DFT results

crystal  symmetry  method  remark  net moment [μB/formula unit]
SrMg2Ge  P4_2/mmc  DFT (r2SCAN)  the magnetic order is undecided  0.37
Sr2NiTeO6  I4/m  DFT (r2SCAN)  not the ground state  2.0
IrCo4Ni3  P3m1  BLYP  another spin order may be lower  8.55
RbNaAl2Se4  I422  r²SCAN+rVV10  -  0.00
BaSi4O9  Ama2  hybrid DFT (HSE06)  -  0.00
AgNi2F6  P2_1/c  DFT (r2SCAN)  -  0.00
Ce5Si4  P6/mmm  DFT (r2SCAN)  the magnetic order is undecided  5.1
Ag2MnSiS4  I-42m  hybrid DFT (HSE06)  other calculations of this phase find no net moment  5.00
Na2FeO3  C2/c  DFT (r2SCAN)  -  0.00
strontium zirconium selenide (SrZrSe3)  Pnma  DFT (r2SCAN)  -  0.00
Ni3Ir8  C2/m  DFT (r2SCAN)  -  2.81
RbCaRhH6  R3m  DFT (r2SCAN)  -  0.00